Computed values

kesterite SnBeCu2Se4 was studied in r2SCAN, where its shear modulus equals 31.3 GPa, its Young's modulus E equals 81.4 GPa, its ν equals 0.30, its calculated density equals 5.50 g/cm3, its bulk modulus under hydrostatic loading equals 67.9 GPa and its elastic anisotropy (universal index) equals 0.68.
Within r2SCAN, NbTi2ScZn2O10 (space group Pbcm, orthorhombic) is found to have a shear modulus of 62 GPa and a Young's modulus E of 167 GPa.
Within r2SCAN, HfPtCs2Te4 (space group P2/m, monoclinic) is found to have a shear modulus of 14 GPa and a Young's modulus E of 35 GPa.
Within r2SCAN+U+rVV10, Mn(SO4)2 (manganese disulfate) (space group C2/m, monoclinic) is found to have a shear modulus of 13.5 GPa, a Young's modulus E of 34.1 GPa, a ν of 0.27, a calculated density of 3.02 g/cm3, a bulk modulus under hydrostatic loading of 16.4 GPa and an elastic anisotropy (universal index) of 10.
Within r2SCAN+rVV10, ThTl2Te3 (space group C2/m, monoclinic) is found to have a shear modulus of 15 GPa and a Young's modulus E of 40 GPa.
chalcopyrite CaGeN2 was studied in PBEsol, where its shear modulus equals 49 GPa and its Young's modulus E equals 129 GPa.
Within r2SCAN, SnNiPa (space group F-43m, cubic) is found to have a shear modulus of 57 GPa and a Young's modulus E of 148 GPa.
Ta2TiO6 (space group C2/m, monoclinic) was studied in r2SCAN+U, where its shear modulus equals 99.2 GPa, its Young's modulus E equals 261 GPa, its ν equals 0.32, its calculated density equals 8.10 g/cm3, its bulk modulus under hydrostatic loading equals 237 GPa and its elastic anisotropy (universal index) equals 1.4.
Zn4Pd3 (space group R-3m, rhombohedral) was studied in r2SCAN, where its shear modulus equals 21.7 GPa, its Young's modulus E equals 61.6 GPa, its ν equals 0.42, its calculated density equals 9.08 g/cm3, its bulk modulus under hydrostatic loading equals 127 GPa and its elastic anisotropy (universal index) equals 3.6.
Co6Fe5Si (space group Immm, orthorhombic) was studied in r2SCAN, where its shear modulus equals 120 GPa, its Young's modulus E equals 300 GPa, its ν equals 0.25, its calculated density equals 8.09 g/cm3, its bulk modulus under hydrostatic loading equals 204 GPa and its elastic anisotropy (universal index) equals 0.46.
Y6As2TeSe3 (space group C2/m, monoclinic) was studied in r2SCAN+rVV10, where its shear modulus equals 47.7 GPa, its Young's modulus E equals 119 GPa, its ν equals 0.25, its calculated density equals 5.84 g/cm3, its bulk modulus under hydrostatic loading equals 79.3 GPa and its elastic anisotropy (universal index) equals 1.2.
Au3Ag (space group I4/mmm, tetragonal) was studied in r2SCAN, where its shear modulus equals 24.6 GPa, its Young's modulus E equals 69.7 GPa, its ν equals 0.42, its calculated density equals 16.6 g/cm3, its bulk modulus under hydrostatic loading equals 140 GPa and its elastic anisotropy (universal index) equals 0.91.
Within r2SCAN+U, Cu3Ga2VO6 (space group Cmcm) is found to have a shear modulus of 59 GPa and a Young's modulus E of 158 GPa.
CuRh2Fe (space group P4/mmm, tetragonal) was studied in r2SCAN, where its shear modulus equals 77.3 GPa, its Young's modulus E equals 206 GPa, its ν equals 0.34, its calculated density equals 10.4 g/cm3, its bulk modulus under hydrostatic loading equals 209 GPa and its elastic anisotropy (universal index) equals 1.9.
Mn3Rh13 (space group Amm2) was studied in r2SCAN, where its shear modulus equals 127 GPa, its Young's modulus E equals 322 GPa, its ν equals 0.27, its calculated density equals 11.4 g/cm3, its bulk modulus under hydrostatic loading equals 231 GPa and its elastic anisotropy (universal index) equals 0.44.
CrCu2Rb2S4 (space group P42/mcm, tetragonal) was studied in r2SCAN, where its shear modulus equals 20.0 GPa, its Young's modulus E equals 50.5 GPa, its ν equals 0.26, its calculated density equals 3.87 g/cm3, its bulk modulus under hydrostatic loading equals 35.2 GPa and its elastic anisotropy (universal index) equals 0.28.
Within r2SCAN, Pb2Ni2O7 (space group Fd-3m) is found to have a shear modulus of 50 GPa and a Young's modulus E of 137 GPa.
Au3La3As4 (space group I-43d, cubic) was studied in r2SCAN, where its shear modulus equals 33 GPa and its Young's modulus E equals 88 GPa.
Within r2SCAN, PdNi5S8 (space group F-43m, cubic) is found to have a shear modulus of 42.0 GPa, a Young's modulus E of 112 GPa, a ν of 0.33, a calculated density of 5.03 g/cm3, a bulk modulus under hydrostatic loading of 109 GPa and an elastic anisotropy (universal index) of 0.02.
Within r2SCAN, AgFeCaP (space group P4/nmm, tetragonal) is found to have a shear modulus of 23.7 GPa, a Young's modulus E of 63.3 GPa, a ν of 0.33, a calculated density of 5.12 g/cm3, a bulk modulus under hydrostatic loading of 60.2 GPa and an elastic anisotropy (universal index) of 4.8.
RhNiP (space group P-62m, hexagonal) was studied in r2SCAN, where its shear modulus equals 56.0 GPa, its Young's modulus E equals 155 GPa, its ν equals 0.39, its calculated density equals 9.01 g/cm3, its bulk modulus under hydrostatic loading equals 227 GPa and its elastic anisotropy (universal index) equals 1.1.
SrCs2Br4 (space group I4/mmm, tetragonal) was studied in r2SCAN, where its shear modulus equals 6 GPa and its Young's modulus E equals 17 GPa.
Within r2SCAN+U, V3NiO8 (space group P1, triclinic) is found to have a shear modulus of 62.1 GPa, a Young's modulus E of 164 GPa, a ν of 0.32, a calculated density of 4.12 g/cm3, a bulk modulus under hydrostatic loading of 148 GPa and an elastic anisotropy (universal index) of 0.16.
SnHfPd2 (space group Pmmn, orthorhombic) was studied in r2SCAN, where its shear modulus equals 33.1 GPa, its Young's modulus E equals 92.9 GPa, its ν equals 0.40, its calculated density equals 12 g/cm3, its bulk modulus under hydrostatic loading equals 160 GPa and its elastic anisotropy (universal index) equals 2.3.